First-principles data

According to DFT-PBEsol, CsPbI₃ [Cmcm, No. 63] (+1.6% biaxial (001) strain at constant perpendicular cell length) has an optical transition energy (median) of 4.486 eV, a strain energy of 1.946 meV atom⁻¹ and an average in-plane stress (σ_xx + σ_yy)/2 (tensile > 0) of 0.435 GPa. At the r²SCAN+D3(BJ) level, AgAuCl₄ [C2/m, No. 12] (constrained to the AgAuBr₄ lattice) shows an optical transition energy (median) of 6.136 eV. At the DFT-r2SCAN level, KAlSe2 [I4/mcm] (-1.2% biaxial strain in the (001) plane) shows an optical transition energy (median) of 6.652 eV, a strain energy of 1.551 meV atom⁻¹ and an average in-plane stress (σ_xx + σ_yy)/2 (tensile > 0) of -0.754 GPa. At the DFT-r2SCAN level, β-AgGaO₂ (+1.8% [001]/[010] shear strain) shows an optical transition energy (median) of 6.702 eV, a strain energy of 0.285 meV atom⁻¹ and a shear stress component of 0.377 GPa. At the r²SCAN-L level, Mg₂HgO₃ [P2/m, No. 10] (constrained to the Mg₂CdO₃ lattice) shows an optical transition energy (median) of 5.809 eV. At the AK13 level, CdZn3O4 [R-3m] (+2% biaxial strain in the (0001) plane) shows an optical transition energy (median) of 7.705 eV. According to HSE06+BSE, HfZrSi2C4 [P3m1] has an optical transition energy (median) of 4.323 eV. At the DFT-r2SCAN level, a substitutional Te impurity at the S site in MgSO₄ [I4̄, No. 82] (substituted fraction x = 1/4) shows an optical transition energy (median) of 12.43 eV. At the DFT-PBEsol level, Sr2CoTaO6 [Fm-3m] shows an optical transition energy (median) of 5.498 eV. At the DFT-r2SCAN level, K2CAs2 [I4/mmm] (remark: doubtful: it relaxed to a cell whose proportions differ from the given one's by over 8%) shows an optical transition energy (median) of 2.931 eV. At the vdW-DF2 level, SrCuCl4 [I4/mcm] (remark: doubtful: so small a gap may close between the k-points) shows an optical transition energy (median) of 7.579 eV.